First-principles data

r2SCAN+SOC gives BaMgCu2 [#166] a mean density of states in a window of roughly ±0.2 eV centred on EF of 0.549 states/eV per atom and an average Fermi velocity of 5.581 10⁵ m/s.
BEEF-vdW gives MnNiSn4 [#123] (remark: not the ground state) a mean density of states in a window of roughly ±0.2 eV centred on EF of 0.538 states/eV per atom, a spin polarization near the Fermi level of -4.90 % and a largest single-site spin moment (m_max) of 3.403 μB.
r2SCAN predicts that In5AsSb4 [R-3m] has a mean density of states in a window of roughly ±0.2 eV centred on EF of 0.608 states/eV per atom.
HSE06 predicts that V6NiPt [Pm-3] (on the lattice of Ta6NiPt) has a mean density of states in a window of roughly ±0.2 eV centred on EF of 0.974 states/eV per atom.
vdW-DF-cx gives the (110) face of Mn2CoSb [#216] (t_film = 4.2 Å) a mean density of states in a window of roughly ±0.2 eV centred on EF of 0.887 states/eV per atom, a spin polarization near the Fermi level of -13.76 % and a largest single-site spin moment (m_max) of 3.634 μB.
HSE06 gives MoCu [#38] a mean density of states in a window of roughly ±0.2 eV centred on EF of 0.432 states/eV per atom.
r2SCAN predicts that PtCu2Al3 [#164] has a mean density of states in a window of roughly ±0.2 eV centred on EF of 0.210 states/eV per atom, a G_VRH of 48.22 GPa, a polycrystalline Young's modulus (Hill) of 131.4 GPa, an elastic stiffness constant C11 of 258.7 GPa, an elastic stiffness constant C12 of 124.4 GPa and an elastic stiffness constant C13 of 89.86 GPa.
LDA gives Re3S5Se [#156] a mean density of states in a window of roughly ±0.2 eV centred on EF of 0.982 states/eV per atom.